Eu3Ag2 in P4/mbm was studied in DFT (r2SCAN), where its reflectance (450 nm) equals 53 %, its reflectance (550 nm) equals 57 %, its reflectance (633 nm) equals 58 % and its reflectance (650 nm) equals 59 %.
Within DFT (r2SCAN), Ca2Ni3CuSn4 in No. 115 is found to have a reflectance (450 nm) of 39 %, a reflectance (550 nm) of 49 %, a reflectance (633 nm) of 58 % and a reflectance (650 nm) of 60 %.
Within DFT (r2SCAN), TiWGe in Pnma is found to have a reflectance (450 nm) of 49 %, a reflectance (550 nm) of 53 %, a reflectance (633 nm) of 54 % and a reflectance (650 nm) of 53 %.
Within DFT (r2SCAN), Sc5HfZn4 in P4/mmm is found to have a reflectance (450 nm) of 47 %, a reflectance (550 nm) of 47 %, a reflectance (633 nm) of 48 % and a reflectance (650 nm) of 49 %.
AuSbSe in No. 31 was studied in r2SCAN+rVV10, where its reflectance (450 nm) equals 47 %, its reflectance (550 nm) equals 48 %, its reflectance (633 nm) equals 52 % and its reflectance (650 nm) equals 52 %.
Within DFT (r2SCAN), La2Ni3 in No. 64 is found to have a reflectance (450 nm) of 55 %, a reflectance (550 nm) of 58 %, a reflectance (633 nm) of 60 % and a reflectance (650 nm) of 61 %.
MgIrAs in No. 189 was studied in DFT (r2SCAN), where its reflectance (450 nm) equals 35 %, its reflectance (550 nm) equals 45 %, its reflectance (633 nm) equals 51 % and its reflectance (650 nm) equals 52 %.
Y3MgNi8 in No. 160 was studied in DFT (r2SCAN), where its reflectance (450 nm) equals 52 %, its reflectance (550 nm) equals 57 %, its reflectance (633 nm) equals 61 % and its reflectance (650 nm) equals 61 %.
Sr2Cu3InGa4 in No. 115 was studied in DFT (r2SCAN), where its reflectance (450 nm) equals 46 %, its reflectance (550 nm) equals 63 %, its reflectance (633 nm) equals 66 % and its reflectance (650 nm) equals 66 %.
Within DFT (r2SCAN), Hf2TiPtN in No. 123 is found to have a reflectance (450 nm) of 48 %, a reflectance (550 nm) of 46 %, a reflectance (633 nm) of 51 % and a reflectance (650 nm) of 52 %.
Ag2Au3Zn7 in No. 10 was studied in DFT (r2SCAN), where its reflectance (450 nm) equals 70 %, its reflectance (550 nm) equals 71 %, its reflectance (633 nm) equals 71 % and its reflectance (650 nm) equals 71 %.
Pd3Pt2Sn2 in No. 12 was studied in DFT (r2SCAN), where its reflectance (450 nm) equals 48 %, its reflectance (550 nm) equals 54 %, its reflectance (633 nm) equals 58 % and its reflectance (650 nm) equals 59 %.
Within DFT (r2SCAN), Mg4Ag3Au2 in C2/m is found to have a reflectance (450 nm) of 75 %, a reflectance (550 nm) of 75 %, a reflectance (633 nm) of 76 % and a reflectance (650 nm) of 76 %.
Ba3Zn2In2Sn4 in No. 164 was studied in DFT (r2SCAN), where its reflectance (450 nm) equals 48 %, its reflectance (550 nm) equals 48 %, its reflectance (633 nm) equals 48 % and its reflectance (650 nm) equals 48 %.
Within r2SCAN+rVV10, LaSbTe in No. 62 is found to have a reflectance (450 nm) of 40 %, a reflectance (550 nm) of 33 %, a reflectance (633 nm) of 40 % and a reflectance (650 nm) of 42 %.
Within r2SCAN+rVV10, Ca2In3Bi3 in No. 47 is found to have a reflectance (450 nm) of 70 %, a reflectance (550 nm) of 74 %, a reflectance (633 nm) of 75 % and a reflectance (650 nm) of 75 %.
Within DFT (r2SCAN), Hf2Rh5Au in No. 55 is found to have a reflectance (450 nm) of 57 %, a reflectance (550 nm) of 47 %, a reflectance (633 nm) of 44 % and a reflectance (650 nm) of 46 %.
Within DFT (r2SCAN), Mg2PdZn in No. 63 is found to have a reflectance (450 nm) of 67 %, a reflectance (550 nm) of 70 %, a reflectance (633 nm) of 72 % and a reflectance (650 nm) of 73 %.